Computed values

According to r2SCAN+rVV10, Tl3Ac2PuSe6 (C2/m) has an electric field gradient V_zz at Ac of 10.7 ×10²¹ V/m² and a η_Q(Ac) of 0.10.
At the hybrid DFT (HSE06) level, interstitial H at the TiN(001)/Si(001) interface (sheet concentration of 1.35×10¹⁴ atoms/cm²) (remark: an idealized interface; the same calculation in r2SCAN failed its lab check) shows an n-type SBH of 0.65 eV and a Schottky barrier height to p-type material, φ_Bp of 0.50 eV.
According to r2SCAN+rVV10, C9H12N4O4S (P-1) has an E_f of -0.32 eV atom⁻¹.
At the r2SCAN+rVV10 level, ordered Sn0.75Ge0.25S (Pm) (temperature: 300 K) shows an upper cut-off frequency enclosing 50% of the integrated spectral thermal conductivity κ(ω) of 43 1/cm and an upper cut-off frequency enclosing 90% of the integrated spectral thermal conductivity κ(ω) of 106 1/cm.
At the DFT (r2SCAN) level, ScAuGa (Pnma) shows a free-carrier plasma energy without interband screening of 4.18 eV, a minimum principal-axis bare plasma energy ħω_p,min of 3.86 eV, a lowest plasmon excitation energy of 13.54 eV, a solar absorptance α_s (opaque) of 47 %, a fraction of daylight transmitted by a 10-nm-thick film of 29 % and a bandwidth of hyperbolic dispersion of 0.00 eV.
According to r2SCAN+rVV10, FrLiZnPo2 (I-4m2) has a hull distance of 0.0 meV per atom, a density of 7.03 g/cm^3 and a ΔE_f with SOC of -0.755 eV atom⁻¹.
At the r2SCAN+rVV10 level, simple cubic antimony shows a reflectivity at 450 nm of 93 %, a reflectivity at 550 nm of 93 %, a reflectivity at 633 nm of 93 % and a reflectivity at 650 nm of 93 %.
According to DFT (r2SCAN), EuB12H12 (P31c) has an average atomic basin volume of europium from Bader analysis of 19.6 Å3, an average atomic basin volume of boron from Bader analysis of 6.5 Å3 and an average atomic basin volume of hydrogen from Bader analysis of 10.4 Å3.